Calculations on Pm6NiSi2S14 in P3 with DFT (r2SCAN) yield a total mag. moment w/o 4f contribution of 2 μB per formula unit and a non-4f contribution to the magnetisation of 0.046 T.